Meep, on r2SCAN with the gap of HSE06 gives Sr3Si6O9N4 (P3) an efficiency η of a metalens zone (λ = 365 nm) of 32.8 %.